[r2SCAN+rVV10] Cs2NbSe2S [C2/m]: d_NN(Nb–S) = 2.37 angstrom, d_NN(Nb–Se) = 2.40 angstrom, d_NN(Cs–Se) = 3.54 angstrom
[r²SCAN] Zn4Pt3Mg2 [C2/m]: electric field gradient V_zz at Mg = 2.12 ×10²¹ V/m², η_Q(Mg) = 0.02, absolute value of eQV_zz/h at the magnesium nucleus = 10.2 MHz, highest zero-field quadrupole resonance frequency of the Mg nuclei = 3.07 MHz